r²SCAN+rVV10 gives yttrium copper antimonide (Y2CuSb4) [P-4m2] an average interband contribution to Im(ε) in the 800–2500 nm range of 19.
r²SCAN+rVV10 predicts that amorphous (Al2O3)0.639(HfO2)0.197(SrO)0.164 (remark: a learned potential made the glass) has a high-frequency dielectric constant of 2.96 and a static dielectric constant ε0 of 9.45.
r²SCAN gives ordered Cs2Sr0.5Ca0.5MgBi2 [Ama2] (remark: doubtful) a directional harmonic mean hole mass ⟨1/mh*⟩⁻¹ of 0.745 m₀.
HSE06+D3(BJ) predicts that CTe2 [Cmce] (at 4 GPa) has a B0 of 21 GPa.
r²SCAN predicts that LiBiSiS4 [P4/nnc] has a formation energy of -0.8 eV atom⁻¹.
r²SCAN gives the Ba-In-Sn compound BaIn2Sn [P21/m] a per-atom electron population of the occupied Ba(5p) states of 6.0, a Ba 5p-band center vs. EF (occupied states) of -14.33 eV, a per-atom electron population of the occupied In(5s) states of 1.3, an In 5s-band center vs. EF (occupied states) of -5.42 eV, a per-atom electron population of the occupied In(5p) states of 2.3 and an In 5p-band center vs. EF (occupied states) of -2.71 eV.
r²SCAN predicts that Bi2MgIrO6 [P21/c] has a resistivity × MFP, worst axis of 386 ×10⁻¹⁶ Ω m² and a spin polarization of the current of -100 %.
HSE gives Sm4Si2O7Se3 [I41/amd] (remark: 4f levels left out) a computed direct gap Eg^dir of 3.25 eV.
r²SCAN gives a (112) slab of strontium gold indium germanide (Sr2Au3InGe4) [P-4m2] (top layer Au, then Ge) a work function Φ of 3.9 eV.
r²SCAN predicts that CaTaO2N [Pmc21] has a refractive index for light polarized along the a axis of 2.265, a nb of 2.435 and a refractive index nc (E ∥ c) of 2.688.
r²SCAN predicts that the Sc-W-Ni compound Sc2WNi9 [P4/mmm] has a plasma energy ħω_p of 1.92 eV, a root mean square (RMS) electron velocity on the Fermi surface of 2.25 ×10⁵ m/s, a bulk resistivity × electron mean free path of 43.6 ×10⁻¹⁶ Ω m², a lowest plasma frequency ωp of 1.09 eV, a largest principal value of ωp of 2.22 eV and a resistivity × MFP along the best axis of 31.4 ×10⁻¹⁶ Ω m².
r²SCAN with spin–orbit coupling predicts that the Ti-V-Mn compound TiVMn2 [P4/mmm] has an orbital contribution to the V magnetic moment with spins oriented along the c axis of -0.024 μB, a m_orb(Ti) for M ∥ a of -0.011 μB and a m_orb(V) for M ∥ a of -0.024 μB.